Computed values

r²SCAN + SOC run on cubic TaFeRu2 (Fm-3m) finished: spin part of the magnetisation = 0.95 T
r²SCAN run on tetragonal Er2Mg3Ru (P4/mmm) finished: average net Bader charge per Er atom = 1.20 e, average net Bader charge per Mg atom = -0.14 e, average net Bader charge per Ru atom = -1.99 e